non-crystalline Ge8Te27Se65 (at.%) by r2SCAN+rVV10 (remark: a learned potential made the glass) => phonon entropy Sph (T = 300 K) 5.47 k_B per atom, E_ZPE 22.8 meV per atom
non-crystalline (Al2O3)0.562(TiO2)0.234(TeO2)0.203 by r2SCAN+rVV10 (remark: a learned potential made the glass) => phonon entropy Sph (T = 300 K) 1.80 k_B per atom, E_ZPE 84.4 meV per atom
non-crystalline (HfO2)0.901(Al2O3)0.099 by r2SCAN+rVV10 (remark: a learned potential made the glass) => phonon entropy Sph (T = 300 K) 2.31 k_B per atom, E_ZPE 71.1 meV per atom
non-crystalline 65SiO2·5B2O3·17.6K2O·7.5CaO·4.9MgO by r2SCAN+rVV10 (remark: a learned potential made the glass) => phonon entropy Sph (T = 300 K) 2.26 k_B per atom, E_ZPE 89.9 meV per atom